Calculated properties

Calculations on a sulfur dopant on an oxygen site (SO) in HfAs$_8$O$_{18}$ [C2/c] (8f (0.2, 0.44, 0.56), growth conditions giving the lowest defect formation energy) with r2SCAN with HSE06 band edges (remark: further charges may be stable) yield a formation energy at the VBM for charge state +2 of 1.28 eV, a formation energy at the VBM for charge state +1 of 2.27 eV and a formation energy at the VBM for charge state 0 of 3.38 eV.
Calculations on NaHgGaF6 [P-31c] with hybrid DFT (HSE06) yield a theoretical direct gap E$_g$^dir of 5.00 eV, a theoretical electronic band gap E$_g$ with SOC included of 4.83 eV and a theoretical minimum direct band gap with spin-orbit coupling of 4.83 eV.
With DFT (r2SCAN), we obtain for CrAg$_2$F$_6$ [P4$_2$/mnm] an average chromium spin moment with its induced spin polarisation included of 1.99 Bohr magnetons.
Calculations on SrFe2C2 [I4/mmm] with DFT (r2SCAN) yield an E$_{form}$ of 0.1 eV atom⁻¹.
Calculations on ZnCu$_4$S$_4$ [I$\bar{4}$2m] with DFT (r2SCAN) yield a L* (CIELAB colour) of 38, a redness (a*) of -14, a b* (CIELAB color) of -20 and a C* of 25.
Calculations on Rb2Pa(PO4)2 [P-3] with DFT (r2SCAN) yield a principal component of the electric field gradient at the rubidium site of -4.04 ×10²¹ V/m², a η$_Q$(Rb) of 0.00, a magnitude of the Rb quadrupole coupling constant of 13.1 MHz, a max. NQR freq. (Rb) of 6.53 MHz, a principal component of the electric field gradient at the phosphorus site of -2.76 ×10²¹ V/m² and a η$_Q$(P) of 0.00.
With DFT (r2SCAN), we obtain for PdBaGe$_3$ [I4mm] a room-temperature resistivity of 22 μΩ cm.
Calculations on V2Si4O11 [P-1] with hybrid DFT (HSE06) yield a magnitude of the largest V magnetic moment within atomic spheres of 1.46 Bohr magnetons.
Calculations on a (110) slab of PtCoNaO$_4$ [Imma] (spin-paired calculation) with DFT (r2SCAN) yield an E$_{vac}$ − E$_{VBM}$ of 5.1 eV.
Calculations on Ti on Nb's site in Ba2GaNbO6 [Fm-3m] with r2SCAN with HSE06 band edges yield a (+/0) thermodynamic transition level below the conduction band edge of 4.21 eV, a (0/−) thermodynamic transition level above the valence band edge of 0.88 eV and a (0/−) thermodynamic transition level below the conduction band edge of 3.93 eV.
Calculations on BiMgBaI [R$\bar{3}$m] with r2SCAN+rVV10 yield a cell volume per atom of 40 Å3/atom.
With DFT (r2SCAN), we obtain for LiGeTaO$_5$ [P2$_1$/c] a C$_{46}$ of 4.4 GPa.
With DFT (PBEsol), we obtain for PtRu [P4/mmm] a minimum optical phonon frequency ω$_{min}$ at the Γ point (imaginary modes negative) of 164.4 cm^-1.
Calculations on C7H5NO5 [P-1] with r2SCAN+rVV10 yield a bulk modulus divided by modulus of rigidity of 2.31, a P-wave velocity V$_P$ of 4.06 km s⁻¹, a transverse elastic wave velocity v$_t$ of 2.13 km s⁻¹, an average sound velocity of 2.38 km s⁻¹, a Θ$_D$ of 335 K and an amorphous limit of the lattice thermal conductivity of 1.0 W/m-K.
Calculations on ordered MoSe$_{0.5}$S$_{1.5}$ [P$\bar{6}$m2] with r2SCAN with spin–orbit coupling (remark: The undoped crystal's own electrons and holes change the coefficient by 10 μV/K or more up to 10¹⁹ per cm³ at 900 K, and the second set's often at heavier doping and lower temperature too. Those values hang on the gap, and on giving electrons and holes the same relaxation time. r2SCAN usually makes a gap too narrow) yield a ratio of a-axis electrical conductivity to relaxation time at 600 K without doping of 0.0035 ×10¹⁸ per Ω m s and a ratio of a-axis electrical conductivity to relaxation time at 900 K without doping of 0.091 ×10¹⁸ per Ω m s.
Calculations on Cd$_3$MgS$_3$Te [Pmn2$_1$] with DFT (PBEsol) (remark: doubtful: two programs disagree under PBEsol) yield a cell volume per atom of 26 Å3/atom.
With DFT (PBEsol), we obtain for InGa5As3Sb3 [P3m1] a minimum optical phonon frequency ω$_{min}$ at the Γ point (imaginary modes negative) of 30.02 cm^-1.
Calculations on a nitrogen dopant on a tellurium site (NTe) in tetradymite-type Bi$_2$TeSe$_2$ with hybrid DFT (HSE06) yield a (+/−) thermodynamic transition level above the valence band edge of 0.23 eV and a (+/−) thermodynamic transition level below the conduction band edge of 0.96 eV.
Calculations on a (11$\bar{2}$0) slab of ReAcMgO$_6$ [P312] (film thickness 10.5 Å) with HSEsol (remark: doubtful: it includes the strain energy of another functional's geometry) yield a specific surface energy of 1.0 J m⁻².
Calculations on a vacant oxygen site (VO) in ordered Hf$_{0.875}$Ti$_{0.125}$O$_2$ [P1] (Wyckoff site 1a, (x, y, z) = (0.36, 0.12, 0.3), atomic chemical potentials minimizing the defect formation energy) with r2SCAN with HSE06 band edges (remark: further charges may be stable) yield a formation energy at the VBM for charge state +2 of -5.07 eV, a formation energy at the VBM for charge state +1 of -1.55 eV and a formation energy at the VBM for charge state 0 of 2.10 eV.
Calculations on KCd2AtO6 [R3] with r2SCAN shifted to the HSE06 gap yield an ordinary index n$_o$ at 589 nm (E ⊥ c) of 2.19 and a refractive index at 589 nm for light polarized along c of 2.17.
With DFT-LDA, we obtain for chalcopyrite AlCuS$_2$ a c$_{33}$ of 133 GPa, a c$_{44}$ of 53.2 GPa and a c$_{66}$ of 52.3 GPa.
Calculations on C$_{13}$H$_{13}$N$_3$OS [P2$_1$] with r2SCAN+rVV10 yield a K$_0$ of 17 GPa.
With r2SCAN+rVV10, we obtain for the Mössbauer signal from 193Ir nuclei in Tb₆IrBr₁₀ [P-1] a δ(Ir) relative to metallic Ir of 3.57 mm/s.